Simulation summary

## monoclinic BaCaSb4 (Pm)
r2SCAN+rVV10 results
total magnetic moment per formula unit: 0.00 μB

## tetragonal Co4O5Zn (I-4m2)
HSE results
total magnetic moment per formula unit: 0.00 μB

## hexagonal CoFe (P-6m2)
GGA-PBE results
remark: not the ground state
total magnetic moment: 4.08 μB/formula unit

## orthorhombic C2N2Se2 (P2_12_12_1)
r2SCAN+rVV10 results
magnetic moment: 0.00 μB per formula unit